Simulation summary

## monoclinic K2Cu3ZnP3O12F (P21/m, no. 11)
HSE06 results
sizes of the largest moments within atomic spheres (Cu): 0.77 μB

## MnCr2SnO6 (R3)
HSE06 results
sizes of the largest moments within atomic spheres (Mn): 4.16 μB
sizes of the largest moments within atomic spheres (Cr): 2.49 μB

## monoclinic Sr2NiP2O8 (P21/c, no. 14)
HSE06 results
sizes of the largest moments within atomic spheres (Ni): 1.74 μB

## triclinic V5MgO12 (P1, no. 1)
HSE06 results
sizes of the largest moments within atomic spheres (V): 0.79 μB
sizes of the largest moments within atomic spheres (O): 0.10 μB